Task: estimate the DFT-r2SCAN result for oxygen at an interstitial site in Pd-Sn compound Pd$_{3}$Sn$_{4}$ (C2/m).
Answer: binding energy of one added O atom 1.51 eV, volume that one added O atom takes up 9.3 Å³ and change of the cell's net moment with one O atom added 0.00 μB